Simulation summary

Compound	Symmetry	Case	Method	Remark	Result
orthorhombic silicon(IV) selenide	-	-	r2SCAN+rVV10	-	bulk modulus 15 GPa
lanthanum pentaphosphide	P21/m	hole carriers	r2SCAN+SOC	The undoped crystal's own electrons and holes change the coefficient by 10 μV/K or more up to 10¹⁸ per cm³ at 300 K, up to 10¹⁹ at 600 K and up to 10²⁰ at 900 K, and the second set's often at heavier doping and lower temperature too. Those values, of which some even have their sign reversed, hang on the gap, and on giving electrons and holes the same relaxation time. r2SCAN usually makes a gap too narrow. HSE06 gives these bands a gap of 0.61 eV	Seebeck coefficient at 900 K (doping 1e+18 per cm³) -36 μV/K; Seebeck coefficient at 900 K (doping 1e+19 per cm³) 14 μV/K; Seebeck coefficient at 900 K (doping 1e+20 per cm³) 214 μV/K; Seebeck coefficient at 900 K (doping 1e+21 per cm³) 95 μV/K
C2N4O4Te3	C2/c	+2.4% uniaxial strain along [010]	HSE06+D3	-	lattice constant a 14.28 Å; lattice constant b 9.361 Å; lattice constant c 9.182 Å; density 3.492 g/cm³; mean distance to the nearest neighbour 1.504 Å; shortest distance from O to its first shell of neighbours 1.224 Å
O12P3TaTi	R3c	-	r2SCAN	signs depend on the cell's orientation	piezoelectric strain coefficient (d15) 0.2 pC/N; piezoelectric strain coefficient (d22) 0.2 pC/N; piezoelectric strain coefficient (d31) 0.2 pC/N; piezoelectric strain coefficient (d33) -1.4 pC/N
Cr2F7In2	Cmmm	-	r2SCAN+U	-	field gradient Vzz (In) -19.7 ×10²¹ V/m²; field gradient's asymmetry (In) 0.40; quadrupole coupling size (In) 367 MHz; highest NQR line (In) 60.4 MHz; field gradient Vzz (Cr) -10.0 ×10²¹ V/m²; field gradient's asymmetry (Cr) 0.48
ScSi/AlGaAs2(001)	-	-	r2SCAN	-	interface energy 0.23 J/m²
GeLa3Pt8	R3m	-	r2SCAN	-	nearest neighbours (Pt–Ge) 2.49 Å; nearest neighbours (Pt–Pt) 2.68 Å; nearest neighbours (La–Pt) 3.00 Å
La2Pt7Al12	P-6	-	r2SCAN	-	interband ε2 (3 eV) 15; interband ε2 (5 eV) 7.9
AuSbSn	P3m1	at 6 GPa	r2SCAN+SOC	-	density of states within about 0.2 eV of the Fermi level 0.391 states/eV per atom; mean Fermi velocity 11.61 10⁵ m/s
Si3TiV4	I4/mcm	-	r2SCAN	-	shear modulus 109 GPa; Young's modulus 259 GPa; Poisson ratio 0.19; density 5.22 g/cm³; hydrostatic bulk modulus 137 GPa; universal anisotropy index 0.26
tristrontium diarsenide	P-3m1	-	PBEsol+D3	-	hole mass (harmonic mean over directions) 0.247 m_e
Mg4O5V	C2/m	-	Boltzmann equation in r2SCAN+U	-	share of the lattice thermal conductivity that is tunnelling between modes at 300 K by the Boltzmann equation in r2SCAN+U 1.82 %; mean width of the phonons, as a share of their frequency, at 300 K by the Boltzmann equation in r2SCAN+U 0.68 %
BaLaTe2	R-3m	+1% biaxial strain in the (0001) plane	r2SCAN	-	lattice constant a 4.776 Å; lattice constant c 23.51 Å; density 5.701 g/cm³; mean distance to the nearest neighbour 3.339 Å; shortest distance from La to its first shell of neighbours 3.292 Å; longest distance from La to its first shell of neighbours 3.292 Å
Ag3F12Li4Sr	Im-3	-	r2SCAN	-	nearest neighbours (Li–F) 2.00 Å; nearest neighbours (Ag–F) 2.10 Å; nearest neighbours (Sr–F) 2.65 Å
NpP2O6F2	C2/m	-	r2SCAN+rVV10	-	mean Bader basin volume (Np) 16.8 Å³; mean Bader basin volume (P) 2.8 Å³; mean Bader basin volume (O) 16.6 Å³; mean Bader basin volume (F) 14.5 Å³
AlCe3MgS7	P63	at 300 K	r2SCAN	-	frequency below which heat is carried (50%) 37 cm-1; frequency below which heat is carried (90%) 122 cm-1
B4MoY	Pbam	-	r2SCAN shifted to the HSE06 gap	-	theoretical onset above band gap 0.14 eV; onset of direct absorption at 10 per μm 0.99 eV; direct absorption at 589 nm 53 per μm; efficiency of an ideal solar cell 0.5 μm thick by direct absorption 14.5 %
ordered CdSe0.5Te0.5	Cm	In_Cd defect (site 3 of 4), 1 in 16	r2SCAN	-	substitution energy 0.91 eV
BaO12Sr3Zr4	Pm	-	r2SCAN	signs depend on the cell's orientation	piezoelectric strain coefficient (d11) -1.5 pC/N; piezoelectric strain coefficient (d12) 1.1 pC/N; piezoelectric strain coefficient (d13) 0.0 pC/N; piezoelectric strain coefficient (d15) -0.6 pC/N; piezoelectric strain coefficient (d24) 0.4 pC/N; piezoelectric strain coefficient (d26) -0.1 pC/N
NbPRu	Pnma	mobile electrons	r2SCAN+SOC	The undoped crystal's own electrons and holes change the coefficient by 10 μV/K or more up to 10²¹ per cm³ at 300 K, up to 10²¹ at 600 K and up to 10²¹ at 900 K, and the second set's often at heavier doping and lower temperature too. Those values hang on the overlap, and on giving electrons and holes the same relaxation time. r2SCAN can close a real gap. HSE06 gives these bands no gap	Seebeck coefficient at 300 K (doping 1e+18 per cm³) -4 μV/K; Seebeck coefficient at 300 K (doping 1e+19 per cm³) -4 μV/K; Seebeck coefficient at 300 K (doping 1e+20 per cm³) -4 μV/K; Seebeck coefficient at 300 K (doping 1e+21 per cm³) -8 μV/K
ZnC4N2H4I2	P21/m	-	r2SCAN+rVV10	-	mean Bader basin volume (Zn) 13.9 Å³; mean Bader basin volume (C) 9.8 Å³; mean Bader basin volume (N) 13.6 Å³; mean Bader basin volume (H) 6.3 Å³; mean Bader basin volume (I) 52.5 Å³
CrSiTe3	R-3	+2.4% uniaxial strain along [1-100]	PET-OMat-S+D3(BJ) (machine-learned potential)	-	lowest optical phonon at the zone centre (negative if imaginary) 80.06 cm⁻¹
Fe7O24P6(001) slab	P-1	O-terminated, with FeO beneath, from the bulk band edges	r2SCAN+U	-	surface ionization energy 5.83 eV
antifluorite Na2S	Fm-3m	interstitial Na	DD-RSH-CAM	-	transition level above valence band (+1/0) 4.83 eV; transition level below conduction band (+1/0) 0.11 eV
3R-AgNiO2	R-3m	-	PBEsol+DMFT at 600 K	-	magnetic ions' share of the states at the poorer edge of the gap by DMFT, taken as 0 if there is no gap or a wide band sets it 0.00 %
CSc4Sn2	I4/mmm	-	r2SCAN	metallic, and in good metals electrons carry most of the heat	bulk over shear modulus 1.62; longitudinal sound speed 5.65 km/s; transverse sound speed 3.28 km/s; mean sound speed 3.64 km/s; Debye temperature 392 K; minimum lattice thermal conductivity 0.89 W/(m K)
P6/mmm NbB2(11-20) on C2/m HgCdO2(100)	-	-	r2SCAN+rVV10	this method failed a lab check: work of separation	work of separation 2.29 J/m²
ordered GeSe0.875S0.125	P-1	hole carriers	r2SCAN+SOC	The undoped crystal's own electrons and holes change the coefficient by 10 μV/K or more up to 10¹⁸ per cm³ at 900 K, and the second set's often at heavier doping and lower temperature too. Those values hang on the gap, and on giving electrons and holes the same relaxation time. r2SCAN usually makes a gap too narrow. HSE06 gives these bands a gap of 1.39 eV	Seebeck coefficient at 900 K (doping 1e+18 per cm³) 555 μV/K; Seebeck coefficient at 900 K (doping 1e+19 per cm³) 492 μV/K; Seebeck coefficient at 900 K (doping 1e+20 per cm³) 298 μV/K; Seebeck coefficient at 900 K (doping 1e+21 per cm³) 124 μV/K
Cu6Fe2SnS8	P-4m2	(111) surface, ending in Cu4FeS4 over Cu2FeSnS4, from the bulk band edges	r2SCAN	-	surface ionization energy 5.38 eV
BiLuO6Sn	P2/c	-	r2SCAN+rVV10	-	net moment 0.00 μB/atom
Na3As	P63/mmc	-	r2SCAN	-	electron Frohlich coupling 0.481; electron polaron binding 11 meV; electron polaron mass 0.11 m_e; hole Frohlich coupling 1.90; hole polaron binding 43 meV; hole polaron mass 3.7 m_e
ScIr2Si	Cmcm	-	r2SCAN	-	field gradient Vzz (Sc) -1.43 ×10²¹ V/m²; field gradient's asymmetry (Sc) 0.03; quadrupole coupling size (Sc) 7.59 MHz; highest NQR line (Sc) 1.63 MHz; field gradient Vzz (Si) 0.87 ×10²¹ V/m²; field gradient's asymmetry (Si) 0.63